Q: What does LAK give for tetragonal Ti4CoAu (P4/mmm)?
A: The magnetization M is 0.1 μ_B/atom.

Task: estimate the r2SCAN+U result for orthorhombic Li2Mn3Cl8 (Cmce).
Answer: magnetization M 0.0 μ_B/atom

Task: estimate the r²SCAN result for TlPuF4 (P4/mmm).
Answer: magnetization M 0.0 μ_B/atom

Q: What does r²SCAN give for monoclinic LiZr30Ge8N10Te4 (P2/m)?
A: The magnetization M is 0.0 μ_B/atom.

Task: estimate the r2SCAN+rVV10 result for trigonal Zr5O2N4I4 (P-3m1).
Answer: magnetization M 0.0 μ_B/atom

Task: estimate the r²SCAN result for tetragonal WNF (P4/nmm).
Answer: magnetization M 0.0 μ_B/atom

Q: What does BEEF-vdW give for WCoPt2 (I4/mmm)?
A: The magnetization M is 0.2 μ_B/atom.

Q: What does r²SCAN give for Ruddlesden-Popper Ba2RuO4 (remark: the magnetic order is undecided)?
A: The magnetization M is 0.3 μ_B/atom.

Task: estimate the r²SCAN result for monoclinic CaAm2(BO3)2 (C2/m).
Answer: magnetization M 1.3 μ_B/atom

Q: What does LAK give for cubic strontium iron tungstate (Sr2FeWO6) (Fm-3m)?
A: The magnetization M is 0.4 μ_B/atom.

Task: estimate the r²SCAN result for trigonal Pt2Au (P-3m1).
Answer: magnetization M 0.0 μ_B/atom

Q: What does r2SCAN+U+rVV10 give for K2V3Br8 (C2/m)?
A: The magnetization M is 0.2 μ_B/atom.